HSE06+SOC gives p-type transport in wadeite-type K2Si4O9 a highest power factor over relaxation time (300 K) of 14 ×10¹⁰ W/(m K² s), a highest power factor over relaxation time (600 K) of 26 ×10¹⁰ W/(m K² s) and a highest power factor over relaxation time (900 K) of 30 ×10¹⁰ W/(m K² s).
HSE06+D3 gives a nanosheet of monoclinic Sn2Ge2S3Se5 in Pm, monoclinic (2-layer) a cleavage energy of 0.23 J/m2.
r²SCAN predicts that tetragonal Co2Hf2Mg in P4/mbm, tetragonal has a field gradient Vzz (Mg) of 2.72 ×10²¹ V/m², a field gradient's asymmetry (Mg) of 0.00, a quadrupole coupling size (Mg) of 13.1 MHz, a highest NQR line (Mg) of 3.93 MHz, a field gradient Vzz (Hf) of 15.3 ×10²¹ V/m² and a field gradient's asymmetry (Hf) of 0.03.
r²SCAN gives Y2Cu4Ga3Al in P-4m2 a mean Bader charge (Y) of 1.73 e, a mean Bader charge (Cu) of -0.90 e, a mean Bader charge (Ga) of -0.36 e and a mean Bader charge (Al) of 1.24 e.
r²SCAN+SOC gives orthorhombic Pd5Mn3 in Cmmm, orthorhombic a magnetic anisotropy constant of 0.37 MJ/m³, a magnetic anisotropy energy of 0.090 meV per magnetic atom, a magnetic anisotropy field of 2.3 T, a magnetic hardness parameter of 1.66, a bound on the energy product of 33 kJ/m³ and a spin magnetisation of 0.41 T.
GLLB-SC predicts that triclinic AgNaI6 in P-1, triclinic has an electron effective mass of 1.07 m_e.
r²SCAN0 gives Ba2InTaO6 in Fm-3m a volume of 14.1 Å³/atom.
r²SCAN with HSE06 band edges gives N substituting for S in tetragonal AlZn2AgS4 in I-42m, tetragonal (Δμ at the growth limit of lowest defect ΔHf) (remark: further charges may be stable) a formation energy with Fermi level in mid gap of 2.46 eV.